{"compound": "AlAsS₄", "space_group": "I4̄", "method": "HSE", "unit cell volume [Å³]": 296.1, "number of formula units Z": 2, "volume per atom [Å³]": 24.67}
{"compound": "yttrium gallium aluminum nitride YGa₃Al₄N₈", "space_group": "Cm", "method": "GGA-PBEsol", "unit cell volume [Å³]": 372.2, "number of formula units Z": 2}
{"compound": "lithium mercury thallium sulfide LiHg₂TlS₄", "space_group": "I4̄2m", "method": "PBEsol+D3(BJ)", "unit cell volume [Å³]": 380.5, "number of formula units Z": 2}
{"compound": "Fe₃GaO₄F₄", "space_group": "Pm", "method": "r2SCAN+U", "unit cell volume (Z = 1) [Å³]": 129.5}
{"compound": "FeCoNi", "space_group": "P3m1", "method": "PET-OMat-S (machine-learned potential)", "unit cell volume (3 atoms) [Å³]": 33.27}
{"compound": "ordered AlP₀.₇₅Sb₀.₂₅", "space_group": "Cm", "method": "GGA-PBEsol", "unit cell volume (16 atoms) [Å³]": 358.5}
{"compound": "magnesium cobalt niobium oxide Mg₂Co₂Nb₂O₉", "space_group": "P3̄c1", "method": "PBE+U", "unit cell volume [Å³]": 335.1, "number of formula units Z": 2}
{"compound": "Pt2Mo-type VNi₂", "space_group": "Immm", "method": "GGA-PBEsol", "unit cell volume (Z = 2) [Å³]": 65.85}